Ti<sub>2</sub>Mo<sub>4</sub>Si<sub>5</sub> (titanium molybdenum silicide) (#72) by r²SCAN → volume of the unit cell 635.4 Å³, number of formula units Z 4
BaFeSi4O10 (P4/ncc) by LAK → volume of the unit cell 926.1 Å³, number of formula units Z 4
Mn5Ge3N (P63/mcm) by r²SCAN → volume of the unit cell (18 atoms) 239.8 Å³
Ba<sub>2</sub>FePtO<sub>6</sub> (barium iron platinum oxide) (#225) by PBEsol → volume of the unit cell (Z = 4) 507.3 Å³, volume per atom 12.68 Å³
Sc<sub>3</sub>InN<sub>4</sub> (scandium indium nitride) (#166) by PET-OMat-S+D3(BJ) (machine-learned potential) → volume of the unit cell (hexagonal axes) 278.2 Å³, number of atoms in the cell 24
CdS (cadmium sulfide) (#186) by r2SCAN+rVV10 → volume of the unit cell (32 atoms) 800.6 Å³
intermetallic V<sub>4</sub>WRu (#123) by HSE06 → volume of the unit cell (6 atoms) 80.47 Å³
SbVS4 (P-6m2) by PBE+D3(BJ) → volume of the unit cell 115.5 Å³, number of atoms in the cell 6
intermetallic Ta<sub>2</sub>Co<sub>9</sub>Ga (#164) by r²SCAN → volume of the unit cell (12 atoms) 140.8 Å³
HfS<sub>2</sub>O<sub>6</sub> (#164) by rev-vdW-DF2 (remark: doubtful: two programs disagree under rev-vdW-DF2) → volume of the unit cell (Z = 1) 132.3 Å³, volume per atom 14.70 Å³
Al<sub>2</sub>Ga<sub>3</sub>BAs<sub>6</sub> (#156) by HISS → volume of the unit cell (Z = 1) 252.3 Å³, volume per atom 21.02 Å³
BaSnO<sub>2</sub> (barium tin oxide) (#14) by SevenNet-l3i5+D3(BJ) (machine-learned potential) → volume of the unit cell (16 atoms) 316.8 Å³, volume per atom 19.80 Å³
Hf<sub>2</sub>ZrSe<sub>6</sub> (hafnium zirconium selenide) (#162) by PBE+D3(BJ) → volume of the unit cell (Z = 1) 218.3 Å³, volume per atom 24.25 Å³
cerium cobalt boride (CeCo3B2) (P6/mmm) by rev-vdW-DF2 → volume of the unit cell 65.46 Å³, number of atoms in the cell 6
In2Ga4P3Sb3 (P3m1) by HSE06 → volume of the unit cell (12 atoms) 315.6 Å³
In<sub>2</sub>Ba<sub>3</sub>O<sub>5</sub>Cl<sub>2</sub> (#139) by r²SCAN → volume of the unit cell (Z = 2) 454.8 Å³
CdPb<sub>4</sub>STe<sub>4</sub> (#166) by SG4 → volume of the unit cell (hexagonal axes, Z = 3) 904.4 Å³
Nb<sub>4</sub>Ni<sub>3</sub>P<sub>8</sub> (niobium nickel phosphide) (#115) by PET-OMat-S (machine-learned potential) → volume of the unit cell 211.8 Å³, number of atoms in the cell 15, volume per atom 14.12 Å³
Na3Mg(CO3)2Cl (Fd-3) by r²SCAN → volume of the unit cell 2744 Å³, number of atoms in the cell 208
SiAsBr (P21/m) by rev-vdW-DF2 → volume of the unit cell 167.0 Å³, number of atoms in the cell 6
VCO<sub>3</sub> (#167) by r²SCAN → volume of the unit cell (hexagonal axes) 290.7 Å³, number of atoms in the cell 30
CaCoO<sub>2</sub> (calcium cobalt oxide) (#63) by r²SCAN → volume of the unit cell (Z = 4) 197.0 Å³
Ti2V2C3 (R-3m) by r²SCAN → volume of the unit cell (hexagonal axes, 21 atoms) 223.6 Å³
NbWC (niobium tungsten carbide) (#156) by PBE → volume of the unit cell 39.89 Å³, number of formula units Z 1, volume per atom 13.30 Å³